First-principles data

DFT (PBEsol) gives Si(111) terminated with 2/3 H and 1/3 OH a ΔE of the grafting reaction of -0.154 eV per site.

Our DFT code (LDA) gives CH$_{3}$/Cl/SiH$_{3}$-terminated Si(111) (1:1:1) at a strain of −1% a ΔE of the grafting reaction of -0.237 eV per site.

VASP (PBE) gives ⅔ F + ⅓ H on diamond (111) at +2% strain a ΔE of the grafting reaction of 0.703 eV per site.

DFT (PBEsol) predicts that CH$_{3}$ bound to the +0.5%-strained (111) surface of silicon has a ΔE of the grafting reaction of 0.380 eV per site.